Calculated properties

| crystal | symmetry | method | result |
|---|---|---|---|
| tetragonal PbF4 (lead fluoride) | #139 | MACE-MPA-0+D3(BJ) (machine-learned potential) | cell volume V 161.1 Å³; number of atoms in the cell 10 |
| orthorhombic Nb3WSe8 (niobium tungsten selenide) | #44 | PBE+D3(BJ) | cell volume V (24 atoms) 500.1 Å³; volume per atom 20.84 Å³ |
| orthorhombic Pt2IrGe (platinum iridium germanide) | #69 | PBEsol | cell volume V (32 atoms) 470.8 Å³ |
| cubic Ba3CaO4 (barium calcium oxide) | #221 | SevenNet-0 (machine-learned potential) | cell volume V 163.3 Å³; number of atoms in the cell 8 |
| tetragonal ScZrGa intermetallic | #107 | PET-OMat-S (machine-learned potential) | cell volume V 124.4 Å³; number of formula units Z 2 |
| Ta3B2 | P4/mbm | PBE | cell volume V 127.1 Å³; number of formula units Z 2 |
| Ti3CuZn2 | P4/mmm | PBEsol | cell volume V 86.86 Å³; number of formula units Z 1 |
| rhombohedral ZrSnN2 (zirconium tin nitride) | #160 | r²SCAN | cell volume V (hexagonal axes, 12 atoms) 198.5 Å³ |
| tetragonal W2S5O | #139 | PET-OMAD-S (machine-learned potential) | cell volume V (16 atoms) 362.3 Å³; volume per atom 22.65 Å³ |
| hexagonal Sc5HfAl3 intermetallic | #193 | r²SCAN | cell volume V (18 atoms) 376.6 Å³ |
| trigonal Ba3CaPb2O9 (barium calcium lead oxide) | #164 | MACE-MPA-0 (machine-learned potential) | cell volume V (Z = 1) 256.3 Å³ |
| orthorhombic In2B2As3P | #42 | PET-OMat-S (machine-learned potential) | cell volume V 644.1 Å³; number of formula units Z 4 |